DFT results

Formula; Functional; Minimum atom–atom distance between film and substrate [Å]; Interface dipole [eV]
F-43m BAs(110) covered by Pm-3m Ti3AlC(110); r2SCAN+rVV10; 2.26; -0.941
C2/m TaSb2(001) on Cmce BaB2Se6(001); r2SCAN+rVV10; 2.48; -0.581
P2/c ScTaO4(010) covered by I4/m Ti5Se4(110); r2SCAN+rVV10; 2.00; 0.11
R-3m CuGaO2(01-12) covered by I4/mmm TiAl3(001); r2SCAN+rVV10; 1.81; -0.25
P-1 In4Sn3O12(001) covered by P-6m2 LiPd(10-11); r2SCAN+rVV10; 1.82; -1.59
P4/mmm MnPt(101) on P63mc AlN(11-20); r2SCAN+rVV10; 2.01; 0.876
Fm-3m Au(111) on F-43m InAs(111)A; r2SCAN+rVV10; 2.44; 0.353
I-42d MgGeP2(110) covered by Fm-3m Rh2P(110); r2SCAN+rVV10; 2.24; 0.37